According to Boltzmann equation in the hybrid HSE06, monoclinic InGa$_2$AlO$_6$ (space group C2/c, monoclinic) has a HSE06 BTE fraction of phonon thermal conductivity arising from intermode tunneling at 300 K of 3.02 %, a κ$_L$ anisotropy (max/min) at 300 K from the HSE06 phonon BTE of 1.61, a lattice contribution to the thermal conductivity at 300 K, minimized over direction (Boltzmann equation, HSE06 hybrid functional) of 9.82 W m-1 K-1, an average frequency-normalised phonon broadening at 300 K at the HSE06 level of 1.2 % and an average lattice thermal conductivity at 300 K (HSE06) of 12.35 W m-1 K-1.